Computed values

Formula	Space group	Theory	Remark	Result
PdPt5	C2/m	PET-OMat-S (machine-learned potential)	-	cell volume 186.5 Å³; number of formula units Z 2
Fe5AlS8	F-43m	DFT-r2SCAN	-	cell volume (56 atoms) 997.4 Å³
W7Mo	P-4m2	GFN1-xTB (tight binding)	-	cell volume (8 atoms) 142.4 Å³
GaB3NP3	Pm	DFT-PBEsol	-	cell volume 94.25 Å³; number of atoms in the cell 8; volume per atom 11.78 Å³
MnCo4Tl2In	Pmmm	DFT-r2SCAN	doubtful	cell volume 122.5 Å³; number of atoms in the cell 8
NaAu5	P6/mmm	DFT-PBEsol	-	cell volume (6 atoms) 119.8 Å³
MoVCu2Ge4	P4mm	DFT-PBEsol	-	cell volume 111.9 Å³; number of formula units Z 1
CuAl2Se3Cl	Cm	DFT-r2SCAN	-	cell volume 336.8 Å³; number of formula units Z 2
CuBe2P2N5	C2221	DFT-r2SCAN	-	cell volume 339.6 Å³; number of formula units Z 4; volume per atom 8.490 Å³
LaMoBO6	P21	DFT-HSE06	-	cell volume 230.9 Å³; number of formula units Z 2; volume per atom 12.83 Å³
AuInSb	R-3m	DFT-PBEsol	-	cell volume (hexagonal axes) 441.0 Å³; number of formula units Z 6
ZrV3	Fm-3m	r²SCAN+SOC	-	cell volume (Z = 4) 246.7 Å³